Simulation summary

Formula & Space group & Case & Method & Result & experiment \\
\hline
Zn2GeSiN4 & P2_1 & - & r2SCAN & refractive indices for light polarised (at θ = 66° from z and φ = 0° from x) 2.248; refractive indices for light polarised (at θ = 24° from z and φ = 180° from x) 2.262; refractive indices for light polarised (along b) 2.274 & - \\
trirutile zinc tantalate & - & -1.5% axial strain in the [001] direction & HSE06 & theoretical smallest direct gap 4.507 eV & unstrained ZnTa2O6 (Pbcn): band gap = 4.36 eV \\
Nb3Ta4Mo & P4/mmm & - & PBEsol & lowest optical phonon at the zone centre (negative if imaginary) 36.20 cm⁻¹; resistivity from phonons at 300 K (in the basal plane) 13.61 μΩ cm; resistivity from phonons at 300 K (along c) 18.76 μΩ cm; electron-phonon coupling constant λ 0.845; electrons' mean free path at 300 K 3.847 nm & - \\
Pt2Pd2Ca2As3 & I-4m2 & - & r2SCAN & bulk modulus 109 GPa & - \\
GdCeCl3 & C2/m & - & r2SCAN+U & net moment 0.00 μB per atom & - \\
AgGaS2 & Pna21 & Sr on Ag's site & HSE06 & transition level above valence band (+1/0) 2.35 eV; transition level below conduction band (+1/0) 0.03 eV & - \\
beryllium telluride & P4_2/mnm & - & HSE06 & theoretical smallest direct gap 2.955 eV & BeTe (zinc blende, F-43m): smallest direct gap = 4.1 eV (300 K, optical reflection) \\
Ba2NpO2(PO4)2 & C2/m & - & HSE06 & theoretical least direct gap 3.72 eV & - \\